Sc6InSn (P4/mmm) by r²SCAN -> compression modulus 68 GPa
CrCo (Pm-3m), on the lattice of CrAl by PBEsol -> compression modulus 40 GPa
C2H6N4NaO4P (#15) by r2SCAN+rVV10 -> compression modulus 28 GPa
Ca2 Ga1 Ge2 (#127) by r²SCAN -> compression modulus 52 GPa
Ag2 Hf1 (#191) by PBEsol -> compression modulus 132 GPa
Hf1 In1 Pd1 (#194) by PBEsol -> compression modulus 137 GPa
YAgTe2O8 (I-4) by r²SCAN -> compression modulus 100 GPa
Cd1 Cu1 La2 (#123) by PET-OMat-S (machine-learned potential) -> compression modulus 46 GPa